formula	space group	system	method	result
CuScSeS	C2/m	-	r2SCAN	per-axis rms displacement of Cu atoms from equilibrium at 298 K 0.113 Å; per-axis rms displacement of Sc atoms from equilibrium at 298 K 0.090 Å; per-axis rms displacement of Se atoms from equilibrium at 298 K 0.086 Å; per-axis rms displacement of S atoms from equilibrium at 298 K 0.086 Å
ZrTiN2	P4/mmm	neutral N vacancy defect (Vac_N), 1b position, fractional coordinates (0, 0, 0.5), nitrogen-rich conditions	r2SCAN	unrelaxed formation energy E_f 3.25 eV; variation of the total magnetic moment 0.0 μB